DFT results

r²SCAN gives La2Zn2Ge in C2/m a formation energy from the elements of -0.6 eV per atom.
HSE predicts that Zr₃N₂O₃ in Cmcm (remark: doubtful: it includes the strain energy of another functional's geometry) has a formation energy from the elements of -2.8 eV per atom.